At the DFT-r2SCAN level, cubic CuPt (space group Pm-3m) shows a cell volume of 26.77 Å³, a number of atoms in the cell of 2 and a volume per atom of 13.39 Å³. According to DFT-HSE06, tetragonal Cu2MnPt (space group I4/mmm) has a unit cell volume of 109.9 Å³ and a number of atoms in the cell of 8. At the DFT-PBEsol level, trigonal C2SiZr (space group P3m1) shows a unit cell volume (Z = 3) of 157.7 Å³. According to AM05, trigonal Ba2CN2H2 (space group P-3m1) has a unit cell volume (7 atoms) of 142.3 Å³ and a volume per atom of 20.32 Å³. At the DFT-r2SCAN level, tetragonal GeInNi (space group P4/nmm) shows a volume of the conventional unit cell of 103.6 Å³ and a number of formula units Z of 2. At the DFT-r2SCAN level, Sr2MnO4 (space group I4/mmm) shows a volume of the unit cell of 178.6 Å³ and a number of formula units Z of 2. According to DFT (LDA), trigonal GaLuN3Y (space group P3m1) has a cell volume (Z = 1) of 71.46 Å³. At the DFT-HSE06 level, CaCo2SiGe (space group Fmm2) shows a cell volume of 304.8 Å³ and a number of atoms in the cell of 20. At the DFT-r2SCAN level, trigonal Cu2GdLiP2 (space group P-3m1) shows a unit cell volume (Z = 1) of 90.84 Å³ and a volume per atom of 15.14 Å³. According to DFT-HSE06, InGaAl4N5As (space group Cm) has a unit-cell volume (Z = 2) of 309.3 Å³ and a volume per atom of 12.89 Å³. At the r²SCAN+rVV10 level, tetragonal AsInLa (space group P4/nmm) shows a cell volume (6 atoms) of 169.1 Å³. According to DFT-r2SCAN, trigonal I6IrLiRb2 (space group P-3m1) has a unit cell volume (Z = 1) of 393.7 Å³ and a volume per atom of 39.37 Å³. According to PET-OMAD-S (machine-learned potential), PtCu5Al2 (space group R-3m) has a unit-cell volume (hexagonal axes) of 299.2 Å³, a number of atoms in the cell of 24 and a volume per atom of 12.47 Å³. At the DFT-PBE level, CeRuPO (space group P4/nmm) shows a unit cell volume of 129.4 Å³, a number of atoms in the cell of 8 and a volume per atom of 16.17 Å³. According to r²SCAN+rVV10, Na9RhSi6O18 (space group R3c) has a volume of the unit cell (hexagonal axes, 204 atoms) of 2322 Å³ and a volume per atom of 11.38 Å³. At the r²SCAN+D3(BJ) level, C4H9PO4Se (space group Pc) shows a volume of the conventional unit cell (Z = 2) of 419.7 Å³.